Simulation summary

Sr3Bi2V3O14 (P-1)
functional: r2SCAN
volume: 14.6 Å³/atom

Ag3Sc2V3O12 (Ia-3d)
functional: r2SCAN
net moment: 0.00 μB/atom

(001) Pd3Bi4 surface (C2/m)
functional: r2SCAN
work function: 4.29 eV

C10H8CdN2O2S2 (P21/c)
functional: r2SCAN+rVV10
bulk over shear modulus: 2.20
longitudinal sound speed: 3.74 km/s
transverse sound speed: 1.99 km/s
mean sound speed: 2.22 km/s
Debye temperature: 302 K
minimum lattice thermal conductivity: 0.89 W/(m K)

(010) alpha-La2WO6 surface, O termination above 2 O, from the bulk band edges
functional: HSE06
surface ionization energy: 7.26 eV

Ni4PdAg3 (Fmmm)
functional: MACE-MPA-0 (machine-learned potential)
volume: 14.1 Å³/atom

Mn2Pt5Ge (Pbam)
functional: r2SCAN
calculated band gap with spin-orbit coupling: 0.00 eV

MgZn3(CO3)4 (R-3), evaluated at temperature T = 300 K
functional: r2SCAN
cubic forces at classical thermal displacements percent of harmonic: 12
four phonon percent of heat carrying phonons scattering: 7
tunnelling percent of conductivity: 11

inverse spinel nickel indium sulfide (Imma)
functional: HSE06
electronic permittivity: 7.02
refractive index: 2.65
birefringence: 0.079
reflectance below the gap: 0.204
electronic polarisability: 23.3 Å³ per formula unit

BeSiSb2 (I-42d)
functional: r2SCAN and r2SCAN+rVV10
highest polar longitudinal frequency: 503 cm-1

BaZrTe3 (Pnma)
functional: G0W0@r2SCAN
calculated excess of the least direct gap over the band gap by G0W0, before the exciton: 0.00 eV

ZrTi2Ni2Pd2As4 (Pm)
functional: r2SCAN
elastic constant (C44): 61.2 GPa
elastic constant (C55): 57.1 GPa
elastic constant (C66): 74.7 GPa
elastic constant (C15): 3.6 GPa
elastic constant (C25): -0.7 GPa
elastic constant (C35): -6.9 GPa